DFT results

formula & symmetry & theory & result \\
\hline
LaCsSe$_{4}$ & P4/nbm & DFT-HSE06 & theoretical min. direct gap 2.27 eV; theoretical band gap with SOC 1.59 eV \\
Sn$_{2}$Al$_{2}$SrBa$_{2}$ & Immm & DFT-r2SCAN & Drude plasma energy ħΩ_p 2.06 eV; rms Fermi velocity ⟨v_F²⟩^(1/2) 4.30 ×10⁵ m/s; ρλ 51.2 ×10⁻¹⁶ Ω m²; minimum plasma frequency 0.74 eV; plasma frequency along the direction where it is highest 2.78 eV; ρ × λ (best axis) 28.4 ×10⁻¹⁶ Ω m² \\